Computed values

Compound & Symmetry & System & Functional & Result \\
\hline
Ba$_{3}$CaTi$_{2}$O$_{8}$ & P$\bar{3}$m1 & electrons as charge carriers & r2SCAN with spin–orbit coupling & thermopower at 300 K for a doping level of 1e+18 cm⁻³ -644 μV K⁻¹; thermopower at 300 K for a doping level of 1e+19 cm⁻³ -448 μV K⁻¹; thermopower at 300 K for a doping level of 1e+20 cm⁻³ -263 μV K⁻¹; thermopower at 300 K for a doping level of 1e+21 cm⁻³ -109 μV K⁻¹ \\
PdAu$_{2}$Zn & P4mm & - & DFT-HSE06 & calculated energy band gap 0.00 eV \\
Sr$_{2}$NiAgN & P4/mmm & - & DFT-r2SCAN & imaginary dielectric function ε$_{2}$ (interband only) at 3 eV 7.0; imaginary dielectric function ε$_{2}$ (interband only) at 5 eV 2.7 \\
Na$_{3}$Mn$_{4}$F$_{12}$ & Im$\bar{3}$ & - & DFT-HSE06 & calculated energy band gap 0.00 eV \\
Ba3As2P4O16 & C2/c & Se on As's site & DD-RSH-CAM & (+/-) transition level above the valence band 4.10 eV; (+/-) transition level below the conduction band 4.30 eV \\
VWS2Te2 & No. 187 & - & PBEsol+DMFT & maximum PM-phase persistent d-shell moment 0.639 μB; largest instantaneous d-shell magnetic moment 1.877 μB; quasiparticle mass renormalization 1.375 \\
Zn$_{2}$MnTa$_{2}$O$_{8}$ & C2/c & at a temperature of 600 K & r2SCAN+U & wavenumber below which modes carry 50% of the heat in a polycrystal with 100 nm grains 57 cm^-1; wavenumber below which modes carry 90% of the heat in a polycrystal with 100 nm grains 249 cm^-1 \\
In$_{5}$SnSb$_{3}$Te & P1 & - & Boltzmann equation in the hybrid HSE06 & relative coherence contribution to the lattice thermal conductivity at 300 K (BTE, HSE06) 1.66 %; mean frequency-normalised phonon linewidth at 300 K from HSE06 Boltzmann transport 1.22 % \\